When conduction electrons in Ni2In-type strontium difluoride is calculated with r2SCAN + SOC, the Seebeck coefficient at 900 K and a carrier concentration of 1e+18 cm⁻³ is -558 μV/K, the Seebeck coefficient at 900 K and a carrier concentration of 1e+19 cm⁻³ is -361 μV/K and the Seebeck coefficient at 900 K and a carrier concentration of 1e+20 cm⁻³ is -176 μV/K.
We ran r2SCAN + SOC on conduction electrons in BaGaAsO [P6_3mc] and found that its Seebeck coefficient at 900 K and a carrier concentration of 1e+18 cm⁻³ is -491 μV/K, its Seebeck coefficient at 900 K and a carrier concentration of 1e+19 cm⁻³ is -294 μV/K and its Seebeck coefficient at 900 K and a carrier concentration of 1e+20 cm⁻³ is -107 μV/K.
When holes in Ca3Cu2Zn2P4 [P-3m1] is calculated with r2SCAN + SOC (remark: The undoped crystal's own electrons and holes change the coefficient by 10 μV/K or more up to 10¹⁸ per cm³ at 300 K, up to 10¹⁹ at 600 K and up to 10²⁰ at 900 K, and the second set's often at heavier doping and lower temperature too. Those values hang on the gap, and on giving electrons and holes the same relaxation time. r2SCAN usually makes a gap too narrow. HSE06 gives these bands a gap of 0.64 eV), the Seebeck coefficient at 900 K and a carrier concentration of 1e+18 cm⁻³ is 68 μV/K, the Seebeck coefficient at 900 K and a carrier concentration of 1e+19 cm⁻³ is 85 μV/K and the Seebeck coefficient at 900 K and a carrier concentration of 1e+20 cm⁻³ is 134 μV/K.
When p-type carriers in Sr2RuH6 [Fm-3m] is calculated with r2SCAN + SOC (remark: The holes are so heavy that they may hop rather than move in bands, which the calculation assumes), the Seebeck coefficient at 900 K and a carrier concentration of 1e+18 cm⁻³ is 971 μV/K, the Seebeck coefficient at 900 K and a carrier concentration of 1e+19 cm⁻³ is 773 μV/K, the Seebeck coefficient at 900 K and a carrier concentration of 1e+20 cm⁻³ is 575 μV/K and the Seebeck coefficient at 900 K and a carrier concentration of 1e+21 cm⁻³ is 378 μV/K.
When p-type carriers in CdAl4O7 [C2/c] is calculated with HSE06 + SOC, the Seebeck coefficient at 900 K and a carrier concentration of 1e+18 cm⁻³ is 735 μV/K, the Seebeck coefficient at 900 K and a carrier concentration of 1e+19 cm⁻³ is 537 μV/K, the Seebeck coefficient at 900 K and a carrier concentration of 1e+20 cm⁻³ is 337 μV/K and the Seebeck coefficient at 900 K and a carrier concentration of 1e+21 cm⁻³ is 129 μV/K.
We ran r2SCAN + SOC on holes in ErWC2 [Pnma] (remark: The undoped crystal's own electrons and holes change the coefficient by 10 μV/K or more up to 10²¹ per cm³ at 300 K, up to 10²¹ at 600 K and up to 10²¹ at 900 K, and the second set's often at heavier doping and lower temperature too. Those values, of which some even have their sign reversed, hang on the overlap, and on giving electrons and holes the same relaxation time. r2SCAN can close a real gap) and found that its Seebeck coefficient at 900 K and a carrier concentration of 1e+18 cm⁻³ is -5 μV/K, its Seebeck coefficient at 900 K and a carrier concentration of 1e+19 cm⁻³ is -5 μV/K, its Seebeck coefficient at 900 K and a carrier concentration of 1e+20 cm⁻³ is -5 μV/K and its Seebeck coefficient at 900 K and a carrier concentration of 1e+21 cm⁻³ is -6 μV/K.
When p-type carriers in CsYMo2O8 [P2/c] is calculated with r2SCAN + SOC, the Seebeck coefficient at 900 K and a carrier concentration of 1e+18 cm⁻³ is 823 μV/K, the Seebeck coefficient at 900 K and a carrier concentration of 1e+19 cm⁻³ is 625 μV/K, the Seebeck coefficient at 900 K and a carrier concentration of 1e+20 cm⁻³ is 426 μV/K and the Seebeck coefficient at 900 K and a carrier concentration of 1e+21 cm⁻³ is 226 μV/K.
We ran HSE06 + SOC on p-type carriers in barite-type barium chromate(VI) and found that its Seebeck coefficient at 900 K and a carrier concentration of 1e+18 cm⁻³ is 860 μV/K, its Seebeck coefficient at 900 K and a carrier concentration of 1e+19 cm⁻³ is 662 μV/K, its Seebeck coefficient at 900 K and a carrier concentration of 1e+20 cm⁻³ is 464 μV/K and its Seebeck coefficient at 900 K and a carrier concentration of 1e+21 cm⁻³ is 268 μV/K.
We ran r2SCAN + SOC on conduction electrons in niobium(IV) oxide [I4_1/a] (remark: The undoped crystal's own electrons and holes change the coefficient by 10 μV/K or more up to 10¹⁹ per cm³ at 600 K and up to 10²⁰ at 900 K, and the second set's often at heavier doping and lower temperature too. Those values hang on the gap, and on giving electrons and holes the same relaxation time. r2SCAN usually makes a gap too narrow. HSE06 gives these bands a gap of 1.27 eV) and found that its Seebeck coefficient at 900 K and a carrier concentration of 1e+18 cm⁻³ is -284 μV/K, its Seebeck coefficient at 900 K and a carrier concentration of 1e+19 cm⁻³ is -302 μV/K, its Seebeck coefficient at 900 K and a carrier concentration of 1e+20 cm⁻³ is -308 μV/K and its Seebeck coefficient at 900 K and a carrier concentration of 1e+21 cm⁻³ is -153 μV/K.
When conduction electrons in zirconium trisulphide [P2_1/m] is calculated with HSE06 + SOC, the Seebeck coefficient at 900 K and a carrier concentration of 1e+18 cm⁻³ is -642 μV/K, the Seebeck coefficient at 900 K and a carrier concentration of 1e+19 cm⁻³ is -444 μV/K, the Seebeck coefficient at 900 K and a carrier concentration of 1e+20 cm⁻³ is -248 μV/K and the Seebeck coefficient at 900 K and a carrier concentration of 1e+21 cm⁻³ is -90 μV/K.
When conduction electrons in La2CrO6 [C2/c] is calculated with HSE06 + SOC (remark: The electrons are so heavy that they may hop rather than move in bands, which the calculation assumes), the Seebeck coefficient at 900 K and a carrier concentration of 1e+18 cm⁻³ is -876 μV/K, the Seebeck coefficient at 900 K and a carrier concentration of 1e+19 cm⁻³ is -678 μV/K, the Seebeck coefficient at 900 K and a carrier concentration of 1e+20 cm⁻³ is -480 μV/K and the Seebeck coefficient at 900 K and a carrier concentration of 1e+21 cm⁻³ is -282 μV/K.
We ran r2SCAN + SOC on conduction electrons in alpha-molybdenum digermanide (remark: The undoped crystal's own electrons and holes change the coefficient by 10 μV/K or more up to 10²⁰ per cm³ at 300 K, up to 10²⁰ at 600 K and up to 10²¹ at 900 K, and the second set's often at heavier doping and lower temperature too. Those values, of which some even have their sign reversed, hang on the overlap, and on giving electrons and holes the same relaxation time) and found that its Seebeck coefficient at 900 K and a carrier concentration of 1e+19 cm⁻³ is -8 μV/K, its Seebeck coefficient at 900 K and a carrier concentration of 1e+20 cm⁻³ is -14 μV/K and its Seebeck coefficient at 900 K and a carrier concentration of 1e+21 cm⁻³ is -55 μV/K.